Simulation summary

Calculations on Ni4Cu3BiO12 [Im-3, no. 204] with r²SCAN+U yield a ħω_p of 2.42 eV, a square root of the mean-square Fermi velocity of 3.43 ×10⁵ m/s, a ρ_0λ product of 32.5 ×10⁻¹⁶ Ω m² and a transport spin polarization of 100 %.

Calculations on Mn2YbLiP2 [P-3m1, no. 164] with BEEF-vdW (remark: not the ground state; doubtful) yield an average volume per atom of 13.5 Å³/atom.

Calculations on Au3Pd3Ca2 [Pmmm, no. 47] with r2SCAN yield a mean net atomic charge of Ca from Bader analysis of 1.36 e, a mean net atomic charge of Pd from Bader analysis of -0.37 e and a mean net atomic charge of Au from Bader analysis of -0.54 e.

Calculations on GaAg3SrSe4 [Fdd2, no. 43] with r²SCAN+rVV10 yield a formation enthalpy of -0.77 eV per atom.

With r2SCAN, we obtain for the Ta2K3AsS11(010) surface [Cc, no. 9] (S termination above 2 K) a specific surface energy of 0.14 J/m2.

Calculations on Ta2CuLaO7Cl [P4/mmm, no. 123] with r²SCAN+U yield a Cu-site μ_spin magnitude (incl. SOC) of 0.67 μ_B.

With r2SCAN, we obtain for SrGeS2 [Pm] a c_v at 298 K of 0.416 kJ/(kg K).

Calculations on ZnAg2Pd2 [I4/mmm, no. 139] with optB86b-vdW yield an average volume per atom of 15.4 Å³/atom.